Computed values

| Crystal | Space group | Functional | Remark | top zone-centre optical mode [cm-1] |
|---|---|---|---|---|
| tetragonal magnesium mercury tin phosphide MgHgSn$_2$P$_4$ | I$\bar{4}$, No. 82 | DFT-r2SCAN | without LO-TO splitting | 365 |